First-principles data

| Formula | Space group | Method | Remark | Result |
|---|---|---|---|---|
| Mn8CoNi3Al4 | P-43m | DFT (PBEsol) | doubtful | volume of the unit cell (Z = 1) 183.7 Å³ |
| Fe2Co4Ge2C | I4/mmm, tetragonal | DFT (r2SCAN) | - | volume of the conventional unit cell (Z = 2) 198.9 Å³ |